Computed values

GGA-PBEsol gives Ta7Ru [I4/mmm] a cell volume of 271.8 Å³, a number of atoms in the cell of 16 and a volume per atom of 16.99 Å³.
GGA-PBEsol predicts that Pd3PtSe8 [#148] has a cell volume (hexagonal axes, Z = 3) of 694.8 Å³.
GGA-PBEsol gives SrHgGeSe4 [#40] a cell volume of 765.6 Å³ and a number of formula units Z of 4.
rev-vdW-DF2 gives MoPtTe4 [P2/m] a cell volume of 154.8 Å³, a number of formula units Z of 1 and a volume per atom of 25.80 Å³.
r²SCAN gives SrBiBS4 [#12] a cell volume (28 atoms) of 666.0 Å³ and a volume per atom of 23.79 Å³.
LDA predicts that GeGa2Te4 [R-3m] has a cell volume (hexagonal axes, 21 atoms) of 536.0 Å³.
EAM (force field) predicts that TaAgAl [#74] has a cell volume (12 atoms) of 208.5 Å³.
r2SCAN+U gives Sr7Cu8SnO16 [#5] a cell volume of 839.0 Å³, a number of atoms in the cell of 64 and a volume per atom of 13.11 Å³.
GGA-PBEsol gives Pt2Ge3 [#164] a cell volume of 87.87 Å³ and a number of atoms in the cell of 5.
GGA-PBEsol gives CaCd [#166] a cell volume (hexagonal axes, 6 atoms) of 160.7 Å³ and a volume per atom of 26.79 Å³.
r²SCAN gives ThGeO4 [#63] a cell volume (Z = 4) of 351.1 Å³ and a volume per atom of 14.63 Å³.
GGA-PBE predicts that TiTaCu2 [#187] has a cell volume of 60.93 Å³, a number of formula units Z of 1 and a volume per atom of 15.23 Å³.